Calculated properties

formula, space group, functional, r2SCAN gap without the coupling [eV]
ZrLiKS₃, "P2₁/m, monoclinic", DFT (r2SCAN), 1.85
Sc₂Se₃O₁₀, "P2₁/c, monoclinic", DFT (r2SCAN), 4.48
ordered Rb₁.₅Na₀.₅Se, "Ibam, orthorhombic", DFT (r2SCAN), 2.36
C12H21NO2, P-1, DFT (r2SCAN), 2.94